Formula & Space group & Method & Result \\
\hline
CuGa2PSe2 & I-4m2 & LDA & cell volume 247.6 Å³; number of atoms in the cell 12 \\
LiSc(CN2)2 & C2/m & HSE06 & volume of the unit cell (Z = 2) 182.7 Å³ \\